Crystal & Symmetry & Case & Functional & Result \\
\hline
F11Nb2Ra & Ibam & - & r2SCAN meta-GGA & formation energy per atom -3.50 eV atom⁻¹ \\
Mo4Ta3 & I4mm & - & PBEsol+DMFT & calculated Eg 0.00 eV \\
Fr3ZnF6 & Fm-3m & - & r2SCAN meta-GGA & N(EF) including spin-orbit coupling 0.34 per eV per atom \\
infinite-layer CaCuO2 & - & at a temperature of 600 K & r2SCAN meta-GGA & lattice contribution to the thermal conductivity parallel to a 5.5 W/m-K; b-axis lattice thermal conductivity 5.5 W/m-K; c-axis lattice thermal conductivity 3.5 W/m-K \\